First-principles data

Calculations on HfMoAl6 (P4/mmm) with r2SCAN yield an Al–Al nearest-neighbor distance of 2.72 Å, a closest Hf–Al contact distance of 2.72 Å and a closest Mo–Al contact distance of 2.72 Å. Calculations on NaZn(CO3)2 (R-3) with r2SCAN yield a closest C–O contact distance of 1.28 Å, a closest Zn–O contact distance of 2.08 Å and a closest Na–O contact distance of 2.37 Å. Calculations on C11H7Co2N3O7 (P-1) with r2SCAN+rVV10 yield a closest O–H contact distance of 0.97 Å, a closest C–H contact distance of 1.08 Å, a closest C–O contact distance of 1.25 Å, a closest C–N contact distance of 1.32 Å, a C–C nearest-neighbor distance of 1.39 Å and a closest Co–N contact distance of 2.02 Å. With r2SCAN, we obtain for SrCa2S3 (P-3m1) a closest Ca–S contact distance of 2.87 Å and a closest Sr–S contact distance of 2.98 Å.